Simulation summary

formula & space group & case & method & remark & result \\
\hline
Zn2SnSiAs4 & I-42m & holes & r2SCAN with spin–orbit coupling & The undoped crystal's own electrons and holes change the coefficient by 10 μV/K or more up to 10¹⁹ per cm³ at 600 K and up to 10¹⁹ at 900 K, and the second set's often at heavier doping and lower temperature too. Those values, of which some even have their sign reversed, hang on the gap, and on giving electrons and holes the same relaxation time. r2SCAN usually makes a gap too narrow. HSE06 gives these bands a gap of 0.69 eV & maximum S²σ/τ at room temperature for abs(S) ≥ 100 μV/K 7.2 ×10¹⁰ W/(m K² s); maximum S²σ/τ at 600 K for abs(S) ≥ 100 μV/K 32 ×10¹⁰ W/(m K² s) \\
Li$_{4}$NiV$_{3}$(PO$_{4}$)$_{4}$ & Pm & - & r2SCAN+U & - & width of the fully spin-polarized energy window below the VBM 0.04 eV; conduction band edge splitting ΔE$_{c}$ between spin channels 1.66 eV \\
Ba2CoGe2O7 & P-421m & - & r2SCAN+U & - & per cent change in a-axis length for a unit-cell volume change of 1 per cent 0.31; relative change in cell parameter c (%) for a relative volume change of 1% 0.37 \\
YbPd2Pt & P4/mmm & - & r2SCAN & - & computed bandgap energy 0.00 eV \\